crystal  symmetry  method  remark  average of the 4 shortest interatomic distances from the Sc site [Å]
NiSc2S4  C2/m  rVV10  not the ground state  2.544